DFT results

| Formula | Symmetry | Functional | Result |
|---|---|---|---|
| CaMg$_{4}$Ag$_{2}$ | #65 | r²SCAN | resistivity times mean free path along worst axis 13.1 ×10⁻¹⁶ Ω m² |
| Ca$_{3}$Pt$_{9}$B$_{2}$As | #164 | r²SCAN | resistivity times mean free path along worst axis 25.4 ×10⁻¹⁶ Ω m² |
| YZn$_{3}$Al | #107 | r²SCAN | resistivity times mean free path along worst axis 13.2 ×10⁻¹⁶ Ω m² |
| CeEu$_{2}$Si$_{4}$ | #71 | r²SCAN | resistivity times mean free path along worst axis 47.9 ×10⁻¹⁶ Ω m² |
| Pt8In2Bi | P4/mmm | r²SCAN | resistivity times mean free path along worst axis 25.3 ×10⁻¹⁶ Ω m² |
| Nb$_{2}$Au$_{2}$Al | #65 | r²SCAN | resistivity times mean free path along worst axis 20.5 ×10⁻¹⁶ Ω m² |
| Ca3Mg8Zn3 | Immm | r²SCAN | resistivity times mean free path along worst axis 17.9 ×10⁻¹⁶ Ω m² |
| Hf$_{2}$ZrZn$_{9}$ | #166 | r²SCAN | resistivity times mean free path along worst axis 17.3 ×10⁻¹⁶ Ω m²; spin polarisation of current -8 % |
| Ca$_{5}$AuGa$_{2}$ | #140 | r²SCAN | resistivity times mean free path along worst axis 29.6 ×10⁻¹⁶ Ω m² |